Calculated properties

CaTiPb2O6 (space group P4mm)
functional: DFT-PBEsol
unit cell volume (Z = 1): 139.5 Å³

LaGeH (space group Cmcm)
functional: DFT-r2SCAN
unit cell volume (Z = 4): 222.2 Å³

BaCo2NbN3 (space group P21/m)
functional: DFT-r2SCAN
unit cell volume (Z = 2): 196.1 Å³

CaPdSn (space group P21/c)
functional: HSE12s
unit cell volume (12 atoms): 293.1 Å³

Ba2Y2LiAg3 (space group I4mm)
functional: DFT-r2SCAN
unit cell volume (Z = 2): 463.4 Å³
volume per atom: 28.96 Å³

HgCd3Se4 (space group P-43m)
functional: r2SCAN+rVV10
unit cell volume (8 atoms): 228.5 Å³

TiGaAl2As4 (space group P-4m2)
functional: PET-OMat-S (machine-learned potential)
unit cell volume (Z = 1): 192.1 Å³

BaPdCl6 (space group R-3m)
functional: rev-vdW-DF2
unit cell volume (hexagonal axes, Z = 3): 606.8 Å³
volume per atom: 25.28 Å³

CuPN2 (space group I-42d)
functional: AM05
unit cell volume: 153.3 Å³
number of formula units Z: 4

ilmenite-type TiSnO3
functional: r2SCAN+rVV10
unit cell volume (hexagonal axes): 455.7 Å³
number of atoms in the cell: 30

Cs2AgH (space group R-3m)
functional: r2SCAN+rVV10
unit cell volume (hexagonal axes): 477.6 Å³
number of atoms in the cell: 12
volume per atom: 39.80 Å³

ScTi5N3 (space group C2/m)
functional: DFT-r2SCAN
unit cell volume: 459.4 Å³
number of atoms in the cell: 36

GeSi6C7 (space group R3m)
functional: DFT-PBE
unit cell volume (hexagonal axes, 42 atoms): 451.0 Å³

Zn4Si (space group Cmmm)
functional: DFT-HSE06
unit cell volume (10 atoms): 165.3 Å³
volume per atom: 16.53 Å³

Cd3ZnSe4 (space group P-4m2)
functional: MS1
unit cell volume: 219.7 Å³
number of formula units Z: 1
volume per atom: 27.46 Å³

Ag4In2SnSb (space group Pmm2)
functional: MACE-MPA-0 (machine-learned potential)
unit cell volume (8 atoms): 179.8 Å³

SrPtSi (space group P213)
functional: DFT-PBE
unit cell volume (Z = 4): 279.8 Å³

Ge7Si3 (space group R3m)
functional: GFN1-xTB (tight binding)
unit cell volume (hexagonal axes): 708.4 Å³
number of formula units Z: 3

Li2HgGa (space group F-43m)
functional: DFT-r2SCAN
unit cell volume: 260.2 Å³
number of formula units Z: 4

PbBi2Te3Se (space group Pm)
functional: rev-vdW-DF2
unit cell volume (Z = 2): 466.6 Å³

Mn2CuSi (space group P4/mmm)
functional: DFT-PBEsol
unit cell volume (Z = 1): 46.22 Å³

KLuZnSe3 (space group Cmcm)
functional: DFT-r2SCAN
unit cell volume (24 atoms): 643.7 Å³
volume per atom: 26.82 Å³

Zn2Al5 (space group C2/m)
functional: DFT-r2SCAN
unit cell volume: 218.6 Å³
number of atoms in the cell: 14
volume per atom: 15.61 Å³

Sr2Zn2In2Cd3Ga (space group C2)
functional: N12
unit cell volume: 480.9 Å³
number of atoms in the cell: 20

CoPtPd2 (space group I-4m2)
functional: DFT-r2SCAN
unit cell volume (8 atoms): 113.8 Å³
volume per atom: 14.23 Å³

SrMnIrAs2 (space group F222)
functional: SevenNet-0 (machine-learned potential)
unit cell volume (20 atoms): 404.4 Å³
volume per atom: 20.22 Å³

bixbyite-type aluminum(III) oxide
functional: DFT-r2SCAN
unit cell volume (Z = 16): 701.7 Å³
volume per atom: 8.771 Å³

Sr3Ir4Ga2 (space group C2/m)
functional: DFT-r2SCAN
unit cell volume: 408.8 Å³
number of formula units Z: 2

Ti3Co3Ge2Si (space group P-62m)
functional: DFT-PBE
unit cell volume (9 atoms): 121.5 Å³

Cs2FeBrF6 (space group I4/mmm)
functional: DFT-HSE06
unit cell volume: 413.5 Å³
number of formula units Z: 2

Sc2ZnSnO6 (space group P-6m2)
functional: MACE-MPA-0+D3(BJ) (machine-learned potential)
unit cell volume (10 atoms): 122.7 Å³

GaAlSb2 (space group R3m)
functional: DFT-PBEsol
unit cell volume (hexagonal axes): 347.5 Å³
number of formula units Z: 3